DFT results

crystal & symmetry & system & method & remark & result \\
\hline
AlCoRuTa & Pmmm & - & BEEF-vdW & - & local orbital moment on the most magnetic species 0.056 μB \\
CsCl-type PdMn & - & +1.2% (001) biaxial strain & GGA-PBEsol & not the ground state & local orbital moment on the most magnetic species 0.006 μB; direction-averaged in-plane stress σip (positive for tension) -1.173 GPa \\